DFT results

amorphous N57.14Si42.86, Fe interstitial (Fe_i), averaged over sites
functional: HSE
remark: this method missed its lab check in oxides; a learned potential made the glass; only 2 of 6 sites gave a value
vertical level above valence band (charge +1 to 0): 3.81 eV
vertical level below conduction band (charge +1 to 0): 0.64 eV

amorphous Al2O3, interstitial Co, mean over sites
functional: HSE
remark: this method missed its lab check; a learned potential made the glass; only 2 of 6 sites gave a value
vertical level above valence band (charge +2 to +3): -1.16 eV
vertical level below conduction band (charge +2 to +3): 6.58 eV

amorphous O66.67Si33.33, Ni-for-Si substitution (Ni_Si), averaged over sites
functional: HSE
remark: this method missed its lab check; a learned potential made the glass; HSE06 spreads holes too much in silica
vertical level above valence band (charge -1 to 0): 1.14 eV
vertical level below conduction band (charge -1 to 0): 6.35 eV

amorphous O60Sr20Ti20, Ag interstitial (Ag_i), averaged over sites
functional: HSE
remark: this method missed its lab check; a learned potential made the glass
vertical level above valence band (charge +2 to +1): 2.37 eV
vertical level below conduction band (charge +2 to +1): 2.44 eV
vertical level above valence band (charge 0 to +1): 2.69 eV
vertical level below conduction band (charge 0 to +1): 2.12 eV

amorphous O63.64La18.18Si18.18, Fe-for-Si substitution (Fe_Si), averaged over sites
functional: HSE
remark: this method missed its lab check; a learned potential made the glass; only 2 of 6 sites gave a value
vertical level above valence band (charge 0 to +1): -0.20 eV
vertical level below conduction band (charge 0 to +1): 6.25 eV
vertical level above valence band (charge -2 to -3): 6.44 eV
vertical level below conduction band (charge -2 to -3): -0.60 eV

amorphous O66.67Ti33.33, Pb-for-Ti substitution (Pb_Ti), averaged over sites
functional: HSE
remark: this method missed its lab check; a learned potential made the glass; only 1 of 6 sites gave a value
vertical level above valence band (charge 0 to +1): 0.53 eV
vertical level below conduction band (charge 0 to +1): 3.71 eV

amorphous O60Y40, Bi-for-Y substitution (Bi_Y), averaged over sites
functional: HSE
remark: this method missed its lab check; a learned potential made the glass
vertical level above valence band (charge +2 to +1): 3.24 eV
vertical level below conduction band (charge +2 to +1): 1.95 eV
vertical level above valence band (charge +1 to +2): 0.19 eV
vertical level below conduction band (charge +1 to +2): 5.01 eV
vertical level above valence band (charge +1 to 0): 2.46 eV
vertical level below conduction band (charge +1 to 0): 2.73 eV

amorphous Zr2Al2O7, Ge on Al's site, mean over sites
functional: HSE
remark: this method missed its lab check; a learned potential made the glass
vertical level above valence band (charge 0 to +1): 2.29 eV
vertical level below conduction band (charge 0 to +1): 2.99 eV
vertical level above valence band (charge 0 to -1): 5.10 eV
vertical level below conduction band (charge 0 to -1): 0.24 eV
vertical level above valence band (charge -1 to 0): 1.35 eV
vertical level below conduction band (charge -1 to 0): 3.92 eV